Computed values

A Fe substitutional on Ni in Rb₂CdNiF₆ (space group Fm-3m) (1 of 4 replaced) was studied in r2SCAN (remark: not the ground state), where its lattice constant a equals 8.491 Å, its average distance from the impurity site to the 6 nearest atoms equals 2.035 Å and its relative change in volume per atom equals 1.016 %.